Computed values

KCO in I4/mmm by HSE06 → calculated E_g (direct) 3.62 eV
AcO(N3) in P4/nmm, #129 by r2SCANh → calculated E_g (direct) 5.56 eV, crystallographic density D_x 6.09 g/cc, formation energy ΔE_cp relative to the most competing phases 42 meV/atom
Ba2BiTe in P63/mmc, #194 by HSE06 → calculated E_g (direct) 1.25 eV
Pb3BeO4 in P21, #4 by HSE06 → calculated E_g (direct) 3.06 eV, crystallographic density D_x 8.07 g/cc, formation energy ΔE_cp relative to the most competing phases 171 meV/atom
TbOBr in R-3m, #166 by HSE06 (remark: 4f levels left out) → calculated E_g (direct) 5.34 eV
CaBi2S4 in R-3m by HSE06 → calculated E_g (direct) 1.86 eV
NaMnSb in P4/nmm, #129 by HSE06 → calculated E_g (direct) 1.71 eV
AgAuF6 in I41/acd, #142 by HSE06 → calculated E_g (direct) 1.56 eV, calculated E_gap with SO coupling 1.54 eV
KCrSe in Cmcm, #63 by HSE06 → calculated E_g (direct) 2.47 eV
CaThF6 in Fm-3m, #225 by HSE06 → calculated E_g (direct) 9.13 eV, crystallographic density D_x 3.53 g/cc
Na2CaSc2O5 in Cm, #8 by HSE06 → calculated E_g (direct) 5.70 eV, crystallographic density D_x 3.56 g/cc
Be2(BO3)Br in R32 by HSE06 → calculated E_g (direct) 6.42 eV